According to HSE06 hybrid DFT, the O vacancy (V_O) in Ba₂YTaO₆ (space group I4/m) (site 4e at 0 0 0.26) (remark: further charges may be stable) has a (+/2+) double donor level above the valence band of 3.51 eV, a (+/2+) double donor level below the conduction band of 1.55 eV, a (0/+) donor level above the valence band of 4.30 eV and a donor ionization energy (0/+) of 0.76 eV.
At the r²SCAN + spin-orbit coupling level, holes in CuAu-ordered CuAlSe₂ (space group P4̄m2) shows a 300 K Seebeck coefficient when doped to 1e+18 carriers per cubic centimeter of 497 μV K⁻¹, a 300 K Seebeck coefficient when doped to 1e+19 carriers per cubic centimeter of 308 μV K⁻¹, a 300 K Seebeck coefficient when doped to 1e+20 carriers per cubic centimeter of 159 μV K⁻¹ and a 300 K Seebeck coefficient when doped to 1e+21 carriers per cubic centimeter of 58 μV K⁻¹.